formula  symmetry  method  remark  total spin moment [μB/formula unit]
Cs2KMoBr4Cl2  I4/mmm, #139  r²SCAN  another spin order may be lower  3.0
Li2Cr5O7  P-1, #2  r2SCAN+U  -  0.00
Al2VO5  Cmcm, #63  r2SCAN+U  the magnetic order is undecided  1.00
Sr3Ta5O15  P4/mbm, #127  HSE  -  0.00